- Fe3Ti(PO4)6 (space group R3): r2SCAN+U energy of formation -2.06 eV/atom
- YSc2Sb3, (100) film, about 8 Å thick ({110} on the underlying cubic axes), with Lu for the outermost Y: HSE06 density of states within about 0.2 eV of the Fermi level 0.120 states/eV per atom